Simulation summary

crystal; symmetry; case; functional; remark; result
silver gold aluminum selenide (AgAuAl2Se4); I-4, no. 82; -; HISS+SOC; -; computed energy gap 2.13 eV
FeAl2 intermetallic; Cmcm, no. 63; -; r²SCAN; -; "imaginary part of the dielectric constant due to interband transitions at 0.5 eV 13; imaginary part of the dielectric constant due to interband transitions at 0.75 eV 13; imaginary part of the dielectric constant due to interband transitions at 1 eV 20; imaginary part of the dielectric constant due to interband transitions at 1.25 eV 22; imaginary part of the dielectric constant due to interband transitions at 1.5 eV 20; imaginary part of the dielectric constant due to interband transitions at 2 eV 19"
rubidium silver copper chloride (Rb2AgCuCl4); Fddd, no. 70; -; r2SCAN+rVV10 shifted to the HSE06 gap; -; "refractive index n (λ → ∞) 1.70; clamped-ion dielectric permittivity ε(∞) 2.90; optical constant n at 589 nm 1.73; long-wavelength birefringence 0.031; refractive-index anisotropy at 589 nm 0.031; Abbe number (ν_d) 38"
MgCdSi2P4; I-4, no. 82; hole carriers; r2SCAN + spin-orbit coupling; -; "maximum S²σ/τ at room temperature 41 ×10¹⁰ W/(m K² s); maximum S²σ/τ at 600 K 65 ×10¹⁰ W/(m K² s); maximum S²σ/τ at 900 K 71 ×10¹⁰ W/(m K² s)"
manganese indium titanium sulfide (MnIn2Ti2S6); C2/m, no. 12; -; r²SCAN; -; density 4.01 g/cm^3
Ni8Pt2Cu intermetallic; C2/m, no. 12; -; r²SCAN; -; site-resolved magnetic moment (Pt) 0.32 Bohr magnetons
Cd6TeS5; P31m, no. 157; -; PET-OMat-S+D3(BJ) (machine-learned potential); -; "G_VRH 14.88 GPa; Hill-averaged Young's modulus 40.91 GPa; elastic stiffness coefficient c11 75.21 GPa; elastic stiffness coefficient c12 47.05 GPa; elastic stiffness coefficient c13 39.46 GPa; elastic stiffness coefficient c33 86.83 GPa"
calcium thallium nitride (Ca2TlN); Cmcm, no. 63; -; r²SCAN; -; "V_zz(Tl) 27.7 ×10²¹ V/m²; electric field gradient asymmetry η at the thallium nucleus 0.11; V_zz(N) 1.72 ×10²¹ V/m²; electric field gradient asymmetry η at the nitrogen nucleus 0.73; magnitude of C_Q(N) 0.853 MHz; N NQR frequency ν_NQR (highest line) 0.795 MHz"
thallium vanadium fluoride (TlVF8); Amm2, no. 38; -; PET-MAD-S 1.6 (machine-learned potential); -; average volume per atom 13.3 Å³/atom
calcium titanium vanadium oxide (Ca2TiVO6); P21/c, no. 14; -; r2SCAN+U; -; "magnitude of C_Q(Ti) 23.4 MHz; Ti NQR frequency ν_NQR (highest line) 5.00 MHz; V_zz(V) 6.44 ×10²¹ V/m²; electric field gradient asymmetry η at the vanadium nucleus 0.08; magnitude of C_Q(V) 8.10 MHz; V NQR frequency ν_NQR (highest line) 1.73 MHz"
non-crystalline HfSrOx (Hf:Sr = 76:24); -; -; r2SCAN+rVV10; a learned potential made the glass; "density 8.196 g/cm^3; modulus of elasticity in tension 117.101 GPa; mean number of nearest neighbours around a cation 6.468; average distance between bonded atoms 2.230 Å; ΔE_form -3.659 eV per atom"
ordered Hg0.5Cd0.5Te; P3m1, no. 156; conduction electrons; HSE06 + spin-orbit coupling; -; "maximum S²σ/τ at room temperature 0.74 ×10¹⁰ W/(m K² s); maximum S²σ/τ at 600 K 2.0 ×10¹⁰ W/(m K² s); maximum S²σ/τ at 900 K 3.9 ×10¹⁰ W/(m K² s)"